Simulation summary

r²SCAN+rVV10 predicts that triclinic Cl2NbSe2 [P-1] (temperature: 300 K) has a frequency below which heat is carried in 100 nm grains (50%) of 48 cm-1 and a frequency below which heat is carried in 100 nm grains (90%) of 88 cm-1.